First-principles data

[HSE06] CdK2SiSe4 (I-42m): lowest optical phonon at the zone centre (negative if imaginary) = 63.79 cm⁻¹
[r2SCAN+rVV10] Rh3Au2Bi8 (Cmmm): plasma frequency = 4.03 eV, rms Fermi velocity = 5.36 ×10⁵ m/s, resistivity times mean free path = 18.0 ×10⁻¹⁶ Ω m², lowest plasma frequency = 3.73 eV, highest plasma frequency = 4.26 eV, resistivity times mean free path along best axis = 17.3 ×10⁻¹⁶ Ω m²
[HSE06] Zn4Hg2S5Se (R3m), ε_biax = +2% in the (0001) plane: strain normal to the (0001) plane = -1.367 %
[r2SCAN] strontium lead titanium oxide (Sr2PbTiO6) (P2_1/c), (010) surface (remark: may be polar): surface energy = 1.52 J/m²
[r2SCAN+rVV10] TlH2I (Pmmn): volume = 24.9 Å³ per atom
[r2SCAN] lithium niobate-type magnesium metatitanate: electrons per atom (filled shells, Ti 3d) = 2.0, band centre from the valence band top (filled shells, Ti 3d) = -2.70 eV, electrons per atom (filled shells, O 2p) = 5.1, band centre from the valence band top (filled shells, O 2p) = -1.86 eV
[PBEsol] KTaO3 (potassium tantalum oxide) (Cmmm) (remark: without LO-TO splitting): highest zone-center phonon = 808 cm⁻¹; vs observed: KTaO3 (phase not stated): highest zone-centre phonon 837 cm⁻¹ (12 K, LO4 mode, infrared)
[r2SCAN+U] lithium chromium tin oxide (Li2Cr2SnO6) (Cmce): electrons per atom (filled shells, O 2p) = 5.1, band centre from the valence band top (filled shells, O 2p) = -3.17 eV
[r2SCAN + spin-orbit coupling] C18H24K2O8S2 (P-1): r2SCAN gap with the coupling = 4.32 eV
[r2SCAN] MgAlO(PO4) (P21/c): electron density of states mass = 0.50 m_e, effective density of conduction states at 300 K = 8.7e+18 per cm³, distance to the next conduction band = 1.59 eV, hole mass = 6.3 m_e, hole density of states mass = 7.4 m_e, effective density of valence states at 300 K = 5.1e+20 per cm³
[r2SCAN+rVV10] US2I2 (C2/m): formation energy = -1.12 eV per atom
[HSE06] Sc2O2Te (P-3m1) (remark: doubtful): computed smallest direct gap = 1.107 eV
[r2SCAN] TlFeNpO6 (P-31c), 237Np Mössbauer spectrum: isomer shift against NpAl2 (Np) = -61 mm/s
[r2SCAN+rVV10] ZrSnF6 (P2/c), (001) surface, ending in F over F and F, from the bulk band edges: surface ionization energy = 7.92 eV
[r2SCAN + spin-orbit coupling] C10H10BrClN2OS (P-1): r2SCAN gap with the coupling = 2.62 eV
[r2SCAN] Sc3Zn2In4 (C2/m): nearest neighbours (Zn–In) = 2.62 Å, nearest neighbours (Sc–In) = 3.09 Å
[r2SCAN] Al3Cu2NiSc2Y (Amm2): formation energy = -0.53 eV per atom
[r2SCAN] hafnium indium germanide (Hf4InGe7) (I-4m2): states at the Fermi level per eV per atom of its element (Hf 5d) = 0.38, states at the Fermi level per eV per atom of its element (In 5s) = 0.011, states at the Fermi level per eV per atom of its element (In 5p) = 0.12, states at the Fermi level per eV per atom of its element (Ge 4s) = 0.026, states at the Fermi level per eV per atom of its element (Ge 4p) = 0.13
[HSE06] europium manganese hydride (Eu2MnH6) (Fm-3m): computed least direct gap = 1.97 eV
[a search for surface states (r2SCAN)] yttrium scandium oxide (Y3ScO6) (Ia-3): computed semilocal surface band gap = 3.70 eV
[r2SCAN] Y-Ir-Zn compound Y6Ir5Zn (Immm): states at Fermi level with spin-orbit coupling = 0.43 per eV per atom, cohesive energy with spin-orbit coupling = 5.61 eV/atom
[r2SCAN] Y-Cu-Zn compound Y2CuZn (P4/mmm): colour CIELAB (L*) = 72, colour CIELAB (a*) = 2, colour CIELAB (b*) = 6, colour CIELAB (C*) = 6
[r2SCAN] Ba-Ag-Ga compound Ba5AgGa2 (I4/mcm): mean Bader basin volume (Ba) = 37.8 Å³, mean Bader basin volume (Ag) = 54.4 Å³, mean Bader basin volume (Ga) = 40.5 Å³
[PBEsol] Hg-Ag compound Hg4Ag3 (I4/mmm): volume = 19.4 Å³ per atom